Calculated properties

crystal; space group; system; theory; result
monoclinic ZrO2; P21/c; Hf on Zr's site next to N on O's site; HSE06; "binding energy for Fermi energy at mid-gap (positive if bound) 0.00 eV; binding energy for Fermi energy at the conduction band edge (positive if bound) 0.00 eV; binding energy for neutral defects (positive if bound) 0.02 eV"
cubic RhRuTaSc; F-43m, No. 216; -; r2SCAN; "mean net atomic charge of Sc from Bader analysis 1.56 e; mean net atomic charge of Ta from Bader analysis 1.14 e; mean net atomic charge of Ru from Bader analysis -1.35 e; mean net atomic charge of Rh from Bader analysis -1.35 e"
tetragonal Bi2MgO6; P-42_1m, No. 113; -; PBEsol; energy relative to the P42/mnm ordering 98.37 meV per atom
tetragonal AgGdO; P4/nmm, No. 129; -; PBEsol; E_f -2.0 eV per atom